Calculations on ScNiGa [Imma, No. 74] with SevenNet-l3i5 (machine-learned potential) yield an average volume per atom of 15.5 Å³/atom. Calculations on HfZnGa [P6̄m2, No. 187] with DFT (r2SCAN) yield a distance between the nearest zinc and gallium atoms of 2.46 Å and a distance between the nearest hafnium and zinc atoms of 2.92 Å. With PET-MAD-S 1.6 (machine-learned potential), we obtain for Pb4SSe2Te [R3m] a formation enthalpy of -0.64 eV per atom. Calculations on Ba₂SrB₂S₆ [C2/m, No. 12] with r²SCAN+rVV10 (remark: without LO-TO splitting) yield a highest optical phonon frequency at Γ of 844 cm^-1. In experiments on Kr (Fm-3m), the cohesive energy is 10.68 kJ/mol (solid, sublimation enthalpy to atoms) and the density is 3.09 g/cm³ (solid, solid, cryogenic). With r²SCAN+rVV10, we obtain for face-centered cubic Kr an energy above hull (E_hull) of 0.0 meV atom⁻¹, a cohesive energy of the solid of 0.14 eV per atom and a calculated density of 3.21 g/cc. Calculations on a neutral O vacancy defect (Va_{O}) in VO(SeO₃) [P2₁/c, No. 14] (4e site (0.44, 0.51, 0.81), under O-rich conditions) with r²SCAN+U yield a total magnetic moment change ΔM of 2 μB. With hybrid DFT (HSE06), we obtain for Ag₄Hg₃Sn₂Se₉ [P1, No. 1] a calculated lowest direct bandgap of 1.00 eV, a calculated Eg (with SOC) of 0.95 eV and a calculated direct band gap with SOC of 0.95 eV. Calculations on the (0001) surface of Bi3Po2Te2 [R-3m] with r²SCAN+rVV10 yield an E_vac − EF of 4.50 eV. With DFT (r2SCAN), we obtain for Li2S5O16 [C2/c] a c-axis hole mass mh,c of 36 mₑ. With hybrid DFT (HSE06), we obtain for LuCuO₂ [R3̄m, No. 166] (uniaxial strain ∥ [11̄00]: -1.6%) an average volume per atom of 14.6 Å³/atom. Calculations on a Mg dopant on an Y site (Mg_{Y}) in Sr₆YAl(BO₃)₆ [R3̄, No. 148] (growth conditions giving the lowest defect formation energy) with r²SCAN with HSE06 band edges (remark: further charges may be stable) yield a formation energy E_f of the defect with charge 0 for a Fermi level at the top of the valence band of 0.80 eV and a formation energy E_f of the defect with charge -1 for a Fermi level at the top of the valence band of 2.43 eV. Calculations on AgCu₂AlSe₄ [I4̄2m, No. 121] with DFT (r2SCAN) yield an interband ε2 at 3 eV of 0.29 and an interband ε2 at 5 eV of 8.3. Calculations on H in an interstitial position (Hᵢ) in La₃GaO₆ [Cmc2₁, No. 36] with DD-RSH-CAM yield a (+1/−1) thermodynamic transition level above the valence band edge of 4.68 eV and a (+1/−1) thermodynamic transition level below the conduction band edge of 2.06 eV. With r²SCAN+U and HSE06, we obtain for ZnMnO(PO₄) [C2/c, No. 15] an εs of 12.5. Calculations on LaCrTeO₆ [P3̄1c, No. 163] with hybrid DFT (HSE06) yield an average volume per atom of 13.3 Å³/atom. Calculations on Cr₂O(PO₄) [C2/c, No. 15] (300 K) with r²SCAN+U yield a lattice thermal conductivity along the a axis within a single 100 nm grain of 6.9 W/(m K), a κL ∥ b (within one 100 nm grain) of 4.0 W/(m K) and a lattice thermal conductivity κL of an individual 100 nm crystallite along the c axis of 4.4 W/(m K). With r²SCAN+U, we obtain for ScCrF₅ [Pnma, No. 62] (remark: the magnetic order is undecided) a largest site-resolved magnetic moment of 3.07 μB, a saturation magnetic polarisation Js of 0.45 T and a ferromagnetic stabilization energy relative to the lowest competing magnetic order of 0.0 meV per magnetic atom. With DFT (r2SCAN), we obtain for Sc₄Pd₇Si₂ [Pbam, No. 55] a plasma frequency of 2.97 eV, a √⟨v_F²⟩ of 3.56 ×10⁵ m/s, a ρλ of 20.9 ×10⁻¹⁶ Ω m², a plasma frequency along the direction where it is lowest of 1.46 eV, a max. plasma freq. of 4.45 eV and a ρλ product along the best axis of 9.48 ×10⁻¹⁶ Ω m². Calculations on CdZnTeSe [R3m] with r²SCAN+rVV10 (remark: without LO-TO splitting) yield a highest optical phonon frequency at Γ of 209 cm^-1. With HSE06 + SOC, we obtain for a Zn₀.₁₂₅Cd₀.₇₅Mg₀.₁₂₅Se/Zn₀.₃₁₂₅Cd₀.₆₈₇₅Se₀.₆₈₇₅Te₀.₃₁₂₅ heterostructure, (001) orientation, at the in-plane lattice constant of GaSb a conduction band discontinuity ΔEc (positive if higher in Zn₀.₃₁₂₅Cd₀.₆₈₇₅Se₀.₆₈₇₅Te₀.₃₁₂₅) of 0.109 eV, a valence band discontinuity ΔEv (positive if higher in Zn₀.₁₂₅Cd₀.₇₅Mg₀.₁₂₅Se) of -0.453 eV, a calculated Eg(Zn₀.₁₂₅Cd₀.₇₅Mg₀.₁₂₅Se) of 1.63 eV and a calculated Eg(Zn₀.₃₁₂₅Cd₀.₆₈₇₅Se₀.₆₈₇₅Te₀.₃₁₂₅) of 1.28 eV. With DFT (r2SCAN), we obtain for MoNiP₆ [C2/m, No. 12] a calculated density of 4.27 g/cc, an energy relative to competing phases of 207 meV atom⁻¹, a cohesive energy of the solid of 4.03 eV per atom and a Fermi-level density of states of 0.28 per eV per atom. Calculations on Ba₄ZnPu₃O₁₂ [P1̄, No. 2] with DFT (r2SCAN) yield an energy above hull (E_hull) of 19 meV atom⁻¹, a cohesive energy of the solid of 5.70 eV per atom, a calculated density of 8.03 g/cc and a formation energy E_f calculated with spin–orbit coupling (SOC) of -3.075 eV per atom. Calculations on SrCu3Pd4O12 [Im-3] with r²SCAN+U yield a Fermi-level DOS projected onto Sr 4d orbitals (per eV per Sr atom) of 0.012, a Fermi-level DOS projected onto Cu 3d orbitals (per eV per Cu atom) of 0.14, a Fermi-level DOS projected onto Pd 4d orbitals (per eV per Pd atom) of 0.094 and a Fermi-level DOS projected onto O 2p orbitals (per eV per O atom) of 0.13. With PET-OMAD-S+D3(BJ) (machine-learned potential), we obtain for YSc4AlN6 [Pmmm] a lowest optical phonon frequency at Γ (imaginary shown as negative) of -107.6 cm^-1. With DFT (r2SCAN), we obtain for perovskite SrHfS₃ [Pnma, No. 62] (600 K) a median mean free path of heat-carrying phonons of 12 nm, a median phonon group velocity (heat-carrying modes) of 2.3 km/s and a κ-weighted median phonon relaxation time of 5.3 ps. Calculations on zinc-blende aluminum antimonide (100) with a fcc platinum(100) overlayer with r²SCAN+rVV10 (remark: this method failed a lab check: work of separation) yield an interface separation energy of 4.03 J m-2. Calculations on Cu₅AlP [P4/mmm, No. 123] with DFT (r2SCAN) yield an avg. Bader charge (Cu) of -0.17 e, an avg. Bader charge (Al) of 1.46 e and an avg. Bader charge (P) of -0.63 e. With DFT (r2SCAN), we obtain for the (0001) surface of Y3NiZn3Ge2 [P-62m] (ending in Zn3Ge2 over Y3Ni and, on the other side, ending in Y3Ni over Zn3Ge2) an average surface formation energy of 1.78 J m-2 and an azimuthally averaged mean surface stress (tensile > 0) of 0.5 N/m. Calculations on MgBeS₂ [I4̄2d, No. 122] with DFT (r2SCAN) yield a powder d_eff of 1.65 pm/V, a maximum second-order NLO coefficient d for co-polarized fundamental and SH waves of 2.25 pm/V and a Miller coefficient of 0.043 pm/V. Calculations on YFe₂P₂ [I4/mmm, No. 139] with DFT (r2SCAN) (remark: The state that began with all its spins parallel has lost its moments, and lies 7.1 meV per spin above this order in r2SCAN, which is far less than parallel spins do in the model. So its spins don't follow the model, and none of these values can be relied on) yield a T_ord (mean field) of 676 K, a ΘCW of -1210 K and an energy width of the spin-wave spectrum of 428 meV. Calculations on Ta₄V₃ [P6/mmm, No. 191] with SevenNet-l3i5 (machine-learned potential) yield a stiffness matrix element C44 of 43.12 GPa, a Voigt-Reuss-Hill Poisson ratio ν_VRH of 0.405, a longitudinal wave speed cL in a polycrystal of 4.261 km/s, a polycrystalline shear wave velocity of 1.700 km/s and a Debye temperature (elastic) of 225.2 K. Calculations on BaAgZnF6 [C2] with DFT (r2SCAN) yield a saturation magnetic polarisation Js of 0.077 T.